Calculated properties

With r2SCAN, we obtain for monoclinic SnGe2O6 (space group C2) a cell volume V (18 atoms) of 264.5 Å³.
With PBEsol, we obtain for triclinic Ge2SiCN4O2 (space group P1) a cell volume of 111.0 Å³ and a number of formula units Z of 1.
Calculations on monoclinic Cu3TaSeS2Te (space group Cm) with PET-OMat-S (machine-learned potential) yield a unit cell volume of 367.2 Å³ and a number of formula units Z of 2.
Calculations on Y2Fe17 (space group R-3m) with PBEsol yield a unit cell volume (hexagonal axes, 57 atoms) of 706.8 Å³.
With PBE, we obtain for c-boron arsenide a volume of the conventional unit cell (8 atoms) of 111.2 Å³.
Calculations on monoclinic LaMnSO6 (space group C2/c) with PBE+U yield a cell volume (Z = 4) of 438.5 Å³.
Calculations on monoclinic Mg4CdO5 (magnesium cadmium oxide) (space group C2/m) with r2SCAN yield a unit cell volume of 202.4 Å³ and a number of formula units Z of 2.
Calculations on SnGeSeTe (space group R3m) with PBEsol yield a conventional cell volume (hexagonal axes) of 314.6 Å³ and a number of formula units Z of 3.